Calculated properties

formula	symmetry	system	method	remark	result	measured
Pt2In3	P-3m1	(10-10) surface, ending in In over PtIn	r²SCAN	-	work function 4.12 eV	-
Sr₂YPaP₄	P2/m	-	r²SCAN+rVV10	-	energy above hull 8 meV/atom; cohesive energy 5.21 eV/atom; density 5.01 g/cm³; formation energy with spin-orbit coupling -1.555 eV/atom	-
LaZnTl	P6₃/mmc	-	r²SCAN	-	interband ε2 (3 eV) 9.6; interband ε2 (5 eV) 8.8	-
FeGeAsO	Pmc2₁	-	r²SCAN	-	field gradient Vzz (Fe) -2.79 ×10²¹ V/m²; field gradient's asymmetry (Fe) 0.20; field gradient Vzz (Ge) 8.66 ×10²¹ V/m²; field gradient's asymmetry (Ge) 0.21; quadrupole coupling size (Ge) 41.0 MHz; highest NQR line (Ge) 6.81 MHz	-
Mg3ScN3	P31	-	r²SCAN	-	density 2.83 g/cm³; energy above competing phases 224 meV/atom; cohesive energy 4.42 eV/atom	-
Sr(BF₄)Br	Pmn2₁	-	HSE06	-	calculated band gap 6.14 eV	-
ZnMnF₄	Pnc2	-	r²SCAN+U and HSE06	-	static dielectric constant 8.2	-
W₃MoS₈	P6̄m2	temp. 300 K	r²SCAN+rVV10	-	cubic forces at classical thermal displacements percent of harmonic 12; four phonon percent of heat carrying phonons scattering 4; tunnelling percent of conductivity 0.00	-
In₇As₅Sb₂	I4̄m2	neutral In vacancy (site 4 of 4), 28-atom simulation cell, with respect to the elemental phases	r²SCAN	-	formation energy 3.94 eV	-
BiZnInS4	Imma	-	r²SCAN with spin–orbit coupling	The undoped crystal's own electrons and holes change the coefficient by 10 μV/K or more up to 10¹⁹ per cm³ at 900 K, and the second set's often at heavier doping and lower temperature too. Those values hang on the gap, and on giving electrons and holes the same relaxation time. r2SCAN usually makes a gap too narrow. HSE06 gives these bands a gap of 1.20 eV	undoped Seebeck coefficient with scattering by density of states (600 K) -652 μV/K; undoped Seebeck coefficient with scattering by density of states (900 K) -427 μV/K	-
Ho₅Ir₃	P6₃/mcm	-	r²SCAN	4f levels left out	calculated band gap with spin-orbit coupling 0.00 eV	-
TlGaTeO₆	P3̄1c	-	r²SCAN	-	r2SCAN gap without the coupling 1.08 eV	-
Rb₄AgBr₅	I4	-	r²SCAN+rVV10 shifted to the HSE06 gap	-	refractive index at long wavelengths 1.68; electronic permittivity 2.83; refractive index at 589 nm 1.71; birefringence at long wavelengths 0.013; birefringence at 589 nm 0.013; Abbe number 33	-
HoNi₄Al(100)	Cmmm	non-spin-polarized	r²SCAN	-	surface energy 2.02 J/m²	-
Ag₃Cu₂F₇	I4/mmm	at p = 16 GPa	MS2	-	density of states within about 0.4 eV of the Fermi level 0.277 states/eV per atom	-
KCaErCl₆	P3̄1c	-	r²SCAN+rVV10	4f levels left out	energy above hull 16 meV/atom; density 2.81 g/cm³	-
Cu₂CoF₆	C2/m	-	r²SCAN+U	-	calculated least direct gap 2.71 eV	-
Na₂LiSb	P6₃/mmc	-	r²SCAN+rVV10	-	electron effective mass 0.20 electron masses	-
CoNiCu₈	P2/m	-	GGA-PBEsol	-	calculated band gap 0.00 eV	-
CuMgSnS₄	Imma	-	r²SCAN	-	plasma frequency 2.13 eV; rms Fermi velocity 2.41 ×10⁵ m/s; resistivity times mean free path 27.2 ×10⁻¹⁶ Ω m²; lowest plasma frequency 2.02 eV; highest plasma frequency 2.21 eV; resistivity times mean free path along best axis 25.7 ×10⁻¹⁶ Ω m²	-
CdTe	Pa3̄	-	HSE06+D3	-	bulk modulus in HSE06 46 GPa; shear modulus in HSE06 18 GPa; Young's modulus in HSE06 49 GPa; mean sound speed 1.87 km/s; shear modulus of the softest plane and direction 16.4 GPa	CdTe (F-43m): shear modulus = 14.2 GPa; CdTe (zincblende, F-43m): bulk modulus = 42 GPa, Young's modulus = 37 GPa
weberite-type Gd₃NbO₇(001)	Cmcm	terminated by Gd₂O₃ over 2 O, from the bulk band edges	r²SCAN	-	surface ionization energy 4.47 eV	-
Zr3S2Se4	P3m1	-	rVV10	-	formation energy -1.44 eV per atom	-
tetragonal Pt₂Si	-	uniaxial strain ∥ [001]: +2%, transverse dimensions constant	GGA-PBEsol	without LO-TO splitting	highest zone-center phonon 326 cm⁻¹	-